{"formula": "PtPo", "sg": "P63/mmc", "xc": "r2SCAN+rVV10", "density [g/cm³]": 14.37, "energy above competing phases [meV/atom]": 97, "cohesive energy [eV/atom]": 4.42, "states at Fermi level [per eV per atom]": 0.53}
{"formula": "orthorhombic ZrSi2CGe2", "sg": "Imm2, No. 44", "xc": "DFT-PBEsol", "density [g/cm³]": 4.567, "mean distance to the nearest neighbour [Å]": 2.179, "lattice constant a [Å]": 3.149, "lattice constant b [Å]": 3.872, "lattice constant c [Å]": 18.18, "mean distance from the Zr site to its 2 nearest neighbours [Å]": 2.181}
{"formula": "orthorhombic PbBiO2F", "sg": "Pnma, No. 62", "xc": "r2SCAN+rVV10", "density [g/cm³]": 8.98, "cohesive energy [eV/atom]": 4.14}
{"formula": "cubic LiCl", "sg": "F-43m, No. 216", "xc": "r2SCAN+rVV10", "density [g/cm³]": 1.76, "energy above competing phases [meV/atom]": 23, "cohesive energy [eV/atom]": 3.57, "measured": "LiCl (Fm-3m): density = 2040 kg/m³, cohesive energy = 164.8 kcal/mol"}